Calculated properties

## B2 ScRu (Pm-3m, no. 221)
PET-MAD (a learned potential that was trained on r2SCAN), at its own relaxed structure and not DFT's results
volume of the unit cell (Z = 1): 32.62 Å³

## Be1 Ge2 N4 Zn1 (I-4, no. 82)
PET-MAD-S 1.6+D3(BJ) (machine-learned potential) results
volume of the unit cell (Z = 2): 161.9 Å³

## In2 Nb1 O5 (P2_1/c, no. 14)
r2SCAN results
volume of the unit cell: 448.6 Å³
number of formula units Z: 4

## AlI3 (P21/c)
rVV10 results
volume of the unit cell (16 atoms): 650.1 Å³
volume per atom: 40.63 Å³

## wurtzite ZnTe (P6_3mc, no. 186)
r2SCAN results
volume of the unit cell (4 atoms): 114.3 Å³

## O2 Si1 (Imma, no. 74)
PBE results
volume of the unit cell: 456.6 Å³
number of atoms in the cell: 24
volume per atom: 19.03 Å³

## Al1 N3 Ti4 (P6_3/mmc, no. 194)
MACE-MPA-0 (machine-learned potential) results
volume of the unit cell (16 atoms): 181.1 Å³

## La2 O4 (C2/m, no. 12)
HSE06 results
volume of the unit cell: 184.8 Å³
number of formula units Z: 2

## Cl6 Cs2 Li1 U1 (Fm-3m, no. 225)
r2SCAN+U results
volume of the unit cell (Z = 4): 1224 Å³

## Au3 Br4 Cl1 Rb8 (R-3m, no. 166)
r2SCAN+rVV10 results
volume of the unit cell (hexagonal axes): 1898 Å³
number of atoms in the cell: 48
volume per atom: 39.55 Å³

## NbN (Fm-3m)
PBE results
volume of the unit cell (8 atoms): 86.59 Å³
volume per atom: 10.82 Å³

## Ag2 F4 Pb1 (I4_1/amd, no. 141)
r2SCAN results
volume of the unit cell: 445.8 Å³
number of formula units Z: 4

## BaScHg2Al2 (P-3m1)
r2SCAN results
volume of the unit cell (6 atoms): 150.8 Å³
volume per atom: 25.13 Å³

## Fe5 Ga3 Sn2 (Cmcm, no. 63)
PBE results
volume of the unit cell (Z = 4): 606.0 Å³
volume per atom: 15.15 Å³

## Cl6 Cs1 Rb1 Sr2 (Cmmm, no. 65)
PBEsol results
volume of the unit cell: 670.0 Å³
number of formula units Z: 2

## Au1 Cd1 Ni1 Sr1 (R3m, no. 160)
PBEsol results
volume of the unit cell (hexagonal axes, 12 atoms): 273.4 Å³

## Ir3 Te4 (C2/m, no. 12)
r2SCAN+rVV10 results
volume of the unit cell: 947.9 Å³
number of atoms in the cell: 42

## As5 In6 P1 (C222, no. 21)
PBEsol results
volume of the unit cell (24 atoms): 665.0 Å³

## InBiS (C2/m)
LDA results
volume of the unit cell: 335.1 Å³
number of atoms in the cell: 12

## Co17 Zr2 (R-3m, no. 166)
r2SCAN results
volume of the unit cell (hexagonal axes, Z = 3): 686.9 Å³
volume per atom: 12.05 Å³

## Si3GeSn2 (Imm2)
HSE06 results
volume of the unit cell (Z = 2): 300.7 Å³

## As1 Ga4 N1 P2 (I-42m, no. 121)
HSE06 results
volume of the unit cell (Z = 2): 291.0 Å³

## Re3 Zr4 (P6/mmm, no. 191)
r2SCAN results
volume of the unit cell (Z = 1): 134.0 Å³

## Al1 K1 Se2 (I4/mcm, no. 140)
PBEsol results
volume of the unit cell (Z = 4): 406.3 Å³
volume per atom: 25.39 Å³

## Fe2 Ni8 Si1 (C2/m, no. 12)
r2SCAN results
volume of the unit cell (Z = 2): 236.5 Å³
volume per atom: 10.75 Å³

## cristobalite-type PON (I2_12_12_1, no. 24)
r2SCAN results
volume of the unit cell: 149.2 Å³
number of atoms in the cell: 12

## Ga3 Hf1 Ni12 (Im-3m, no. 229)
r2SCAN results
volume of the unit cell (Z = 2): 366.7 Å³

## Ga2AlBN4 (R3m)
r2SCAN+SOC results
volume of the unit cell (hexagonal axes, Z = 3): 235.0 Å³
volume per atom: 9.791 Å³

## Ge1 Hf1 O8 Zr2 (Pmm2, no. 25)
SevenNet-0 (machine-learned potential) results
volume of the unit cell: 135.3 Å³
number of atoms in the cell: 12

## kieserite (MgSO4·H2O)
PBE results
volume of the unit cell: 374.0 Å³
number of atoms in the cell: 36

## Ca1 Mg3 Zn1 (I4mm, no. 107)
r2SCAN results
volume of the unit cell: 249.3 Å³
number of formula units Z: 2

## IrNi5 (C2/m)
PET-OMat-S (machine-learned potential) results
volume of the unit cell (12 atoms): 137.9 Å³
volume per atom: 11.49 Å³